wurtzite aluminum nitride (space group P63mc, no. 186); DFT-PBEsol; bulk modulus 202 GPa [lab value: bulk modulus 201 GPa (ceramic, hot pressed, 1% porosity)]
Ba2AuN (space group R-3m); r2SCAN+rVV10; bulk modulus 43 GPa